Computed values

Zr3SnO8 (P-4m2)
functional: HSE06
unit-cell volume: 169.2 Å³
number of formula units Z: 1